| formula | symmetry | theory | result |
|---|---|---|---|
| LuNiC2 | P4/nmm | r²SCAN | conventional cell volume 86.89 Å³; number of atoms in the cell 8 |
| BaAl$_{2}$O$_{4}$ | P6$_{3}$22, hexagonal | HSE | unit-cell volume (Z = 2) 208.9 Å³ |
| CdCo$_{3}$Ge$_{2}$ | P6/mmm, hexagonal | r²SCAN | cell volume V 88.11 Å³; number of formula units Z 1 |
| Cs2RbK3I6 | No. 12 | r²SCAN+rVV10 | unit cell volume (Z = 2) 1157 Å³ |
| In3Ga3Al4P6Sb4 | Cm | r²SCAN | unit cell volume (40 atoms) 1013 Å³ |
| Mg$_{2}$Pt$_{3}$Si | R$\bar{3}$m, rhombohedral | PET-OMat-S (machine-learned potential) | unit cell volume (hexagonal axes) 294.2 Å³; number of formula units Z 3 |
| Y2SbI2 | P-3m1 | r²SCAN+rVV10 | volume of the unit cell (Z = 1) 172.1 Å³ |
| VCrF$_{6}$ | R$\bar{3}$, rhombohedral | CHGNet 0.3.0 (machine-learned potential) | unit cell volume (hexagonal axes, Z = 3) 314.2 Å³; volume per atom 13.09 Å³ |
| Al3CO2 | P1 | r²SCAN+rVV10 | volume of the unit cell 749.5 Å³; number of atoms in the cell 72 |
| ScF$_{3}$ | Pm$\bar{3}$m, cubic | GGA-PBEsol | unit cell volume 65.28 Å³; number of atoms in the cell 4 |
| PdV$_{3}$S$_{6}$ | P$\bar{1}$, triclinic | r²SCAN | cell volume V (10 atoms) 173.1 Å³ |
| K$_{5}$OsO$_{6}$ | C2/m, monoclinic | r²SCAN | unit cell volume (24 atoms) 396.5 Å³; volume per atom 16.52 Å³ |
| ZrRuRh2B | P4/mmm | OFR2 | conventional cell volume 68.63 Å³; number of formula units Z 1 |
| Sr$_{2}$CaGeH$_{2}$ | Cmcm, orthorhombic | r²SCANh | conventional cell volume 571.7 Å³; number of atoms in the cell 24 |
| Rb$_{2}$TeBr$_{2}$Cl$_{2}$I$_{2}$ | C2/m, monoclinic | HSE | volume of the unit cell 708.1 Å³; number of atoms in the cell 18 |
| LaVO3 | Imma | GGA-PBEsol | cell volume V 229.7 Å³; number of atoms in the cell 20; volume per atom 11.49 Å³ |